DFT results

[HSE06] tetragonal CsKMg2As2 [No. 99]: highest zone-center phonon frequency of the computed cell = 317.8 cm^-1
[r2SCAN] Rb2MnI4 [I4/mmm], -2.25% biaxial strain in the (001) plane, other dimensions held: highest zone-center phonon frequency of the computed cell = 167.3 cm^-1, largest on-site spin moment = 4.532 μ_B, strain-induced change in total energy = 4.921 meV atom⁻¹, average in-plane stress (tensile positive) = -0.866 GPa
[HSE06] cubic ScF3: highest zone-center phonon frequency of the computed cell = 639.9 cm^-1
[r2SCAN] In2O3 [Pmma]: highest zone-center phonon frequency of the computed cell = 643.0 cm^-1
[PBEsol] monoclinic GaIn3BAs5 [No. 8]: highest zone-center phonon frequency of the computed cell = 591.2 cm^-1, mixing energy relative to GaB4As5 and GaIn4As5 in the Cm structure = 93.17 meV atom⁻¹